Computed values

The (011) surface plane of ZrCoCu intermetallic [Cmcm, #63] (NM calculation) was studied in r²SCAN, where its work function equals 3.84 eV. The (001) surface of LaAu [Cmcm] (ending in LaAu over LaAu) was studied in r²SCAN, where its work function equals 2.99 eV. Within r2SCAN+rVV10, the (010) surface plane of erbium gallium sulfide (Er2GaS) [Cmcm, #63] is found to have a work function of 2.91 eV. Within BEEF-vdW, the (100) surface plane of ScPtCu intermetallic [I4mm, #107] (thickness t = 8.4 Å) is found to have a work function of 3.99 eV.